Q: What does PET-MAD-S 1.6 (machine-learned potential) give for RaAg2SiSe4 (#23) (remark: doubtful: it relaxed to a cell whose proportions differ from the given one's by over 8%)?
A: The volume of the unit cell (Z = 2) is 442.4 Å³.

Q: What does WC give for Hg2O (mercury(I) oxide) (#224)?
A: The volume of the unit cell is 136.1 Å³ and the number of formula units Z is 2.

Task: estimate the r2SCAN+U result for Mg11Mo12O48 (C2/m).
Answer: volume of the unit cell (Z = 2) 1904 Å³ and volume per atom 13.41 Å³

Task: estimate the r2SCAN+rVV10 result for Na3LiU2Se6 (C2/m).
Answer: volume of the unit cell 600.7 Å³, number of atoms in the cell 24 and volume per atom 25.03 Å³

Task: estimate the rigid-ion Morse (force field) result for CaZnO2 (P3121).
Answer: volume of the unit cell 166.6 Å³ and number of formula units Z 3

Task: estimate the DFT (r2SCAN) result for Tl2VSCl5 (#107).
Answer: volume of the unit cell (Z = 2) 458.0 Å³

Q: What does r2SCAN+D3(BJ) give for MgHg2Se3 (#44)?
A: The volume of the unit cell (Z = 2) is 334.9 Å³.

Task: estimate the DFT (r2SCAN) result for WNi5Cu3 (#25).
Answer: volume of the unit cell 203.0 Å³ and number of atoms in the cell 18

Task: estimate the r2SCAN+rVV10 result for HgBeO2 (Cccm).
Answer: volume of the unit cell 261.0 Å³ and number of atoms in the cell 16

Q: What does DFT-PBEsol give for Y4AuAsSe2 (#2)?
A: The volume of the unit cell is 379.4 Å³ and the number of formula units Z is 2.

Task: estimate the SevenNet-l3i5 (machine-learned potential) result for AgAlO2 (silver aluminate) (#166).
Answer: volume of the unit cell (hexagonal axes, Z = 3) 129.4 Å³

Q: What does DFT (r2SCAN) give for rock-salt sodium bromide (#225)?
A: The volume of the unit cell is 210.4 Å³, the number of atoms in the cell is 8 and the volume per atom is 26.30 Å³.

Q: What does DFT (r2SCAN) give for Er2CuGe4O12 (#2)?
A: The volume of the unit cell (19 atoms) is 247.6 Å³ and the volume per atom is 13.03 Å³.

Task: estimate the MACE-MPA-0 (machine-learned potential) result for LiNaSO4 (#82).
Answer: volume of the unit cell (14 atoms) 198.3 Å³

Task: estimate the DFT (r2SCAN) result for FeRh5Zn4 (P4/mmm).
Answer: volume of the unit cell (Z = 1) 133.1 Å³

Task: estimate the SevenNet-l3i5 (machine-learned potential) result for Pt3In (#65).
Answer: volume of the unit cell 133.9 Å³ and number of atoms in the cell 8